HSE06 hybrid DFT run on HfNiPdSn (F-43m, No. 216) finished: volume of the unit cell = 263.6 Å³, number of atoms in the cell = 16, volume per atom = 16.47 Å³
DFT (PBE) run on Ga2AlAs2P (I-4m2, No. 119) finished: unit cell volume (Z = 2) = 272.4 Å³
PET-MAD-S 1.6 (machine-learned potential) run on CuBiW2O8 (P1, No. 1) finished: unit-cell volume (Z = 1) = 159.7 Å³
WC run on RbKLiBi (P21/m, No. 11) finished: unit-cell volume (8 atoms) = 307.4 Å³
r2SCAN meta-GGA run on ZnF2 (Pa-3, No. 205) finished: cell volume = 126.2 Å³, number of formula units Z = 4, volume per atom = 10.52 Å³
DFT-LDA run on Na (P63/mmc) finished: volume of the conventional unit cell (2 atoms) = 66.71 Å³, volume per atom = 33.36 Å³
r2SCAN meta-GGA run on Cr3Rh4 (I4/mmm) finished: unit-cell volume = 179.4 Å³, number of atoms in the cell = 14
CHGNet 0.3.0 (machine-learned potential) run on rhombohedral LaGaO3 (R-3c, No. 167) finished: unit cell volume (hexagonal axes, Z = 6) = 364.8 Å³
DFT (PBEsol) run on Mg2GeO4 (Fddd, No. 70) finished: unit cell volume (Z = 8) = 624.2 Å³
PBE+U+D3(BJ)-ATM run on ScCu2AlO4 (P-3m1, No. 164) finished: volume of the unit cell = 91.82 Å³, number of atoms in the cell = 8
PET-OMat-S (machine-learned potential) run on hollandite-type KRu4O8 finished: unit cell volume = 317.0 Å³, number of formula units Z = 2, volume per atom = 12.19 Å³
r2SCAN meta-GGA run on AuSn2In (P4/mmm, No. 123) finished: cell volume V (4 atoms) = 95.82 Å³
r2SCAN meta-GGA run on Ag2AuF6 (P42/m) finished: volume of the unit cell = 305.8 Å³, number of formula units Z = 2
OFR2 run on ZrRhGa (Pnma) finished: unit cell volume = 200.1 Å³, number of formula units Z = 4, volume per atom = 16.67 Å³
r2SCAN meta-GGA run on CsInHgSe2 (Cmme, No. 67) finished: cell volume = 724.4 Å³, number of atoms in the cell = 20
HSE06 hybrid DFT run on Rb2NbMnF6 (Fm-3m, No. 225) finished: unit cell volume = 650.4 Å³, number of atoms in the cell = 40
DFT (PBEsol) run on BaPbZrNbO6 (Pmm2, No. 25) finished: unit cell volume = 139.6 Å³, number of atoms in the cell = 10
r²SCANh run on Ho3GaO6 (Cmc21, No. 36) finished: unit cell volume (Z = 4) = 515.6 Å³
SevenNet-l3i5 (machine-learned potential) run on PtSi (I4/mcm, No. 140) finished: cell volume (Z = 8) = 323.1 Å³
r2SCAN meta-GGA run on LaWN3 (Pmc21, No. 26) finished: unit cell volume = 130.6 Å³, number of atoms in the cell = 10
r²SCAN+U run on MnV(PO4)2F2 (P-1, No. 2) finished: unit cell volume = 166.5 Å³, number of atoms in the cell = 14
r²SCAN+U run on Cu2Ti3Ta2O13 (C2/c, No. 15) finished: unit cell volume = 865.6 Å³, number of atoms in the cell = 80
HSE06 hybrid DFT run on Mg4Rh3Ni (R-3m, No. 166) finished: cell volume (hexagonal axes) = 346.5 Å³, number of atoms in the cell = 24
r2SCAN meta-GGA run on CaLaSn2 (Amm2, No. 38) finished: volume of the conventional unit cell (8 atoms) = 250.0 Å³
HSE06 hybrid DFT run on YInTe2 (R-3m, No. 166) finished: unit cell volume (hexagonal axes) = 410.0 Å³, number of atoms in the cell = 12
r2SCAN meta-GGA run on Li2SbAs (I-4, No. 82) finished: conventional cell volume = 717.8 Å³, number of formula units Z = 8
SevenNet-l3i5+D3(BJ) (machine-learned potential) run on ZnTlInO4 (R3m, No. 160) finished: cell volume V (hexagonal axes, 21 atoms) = 292.9 Å³, volume per atom = 13.95 Å³
PET-OMat-S (machine-learned potential) run on InGa2BP3Sb (Amm2, No. 38) finished: unit cell volume (Z = 2) = 345.4 Å³, volume per atom = 21.59 Å³
r2SCAN meta-GGA run on CdCN2 (R-3m, No. 166) finished: unit cell volume (hexagonal axes) = 158.5 Å³, number of atoms in the cell = 12
optB88-vdW run on TiIr (P4/mmm) finished: unit-cell volume = 30.02 Å³, number of formula units Z = 1, volume per atom = 15.01 Å³
r2SCAN meta-GGA run on WC-type ZrTe finished: unit cell volume (Z = 1) = 48.53 Å³, volume per atom = 24.27 Å³
r2SCAN meta-GGA run on Nb6CoAl2 (P-62m, No. 189) finished: volume of the unit cell = 151.8 Å³, number of atoms in the cell = 9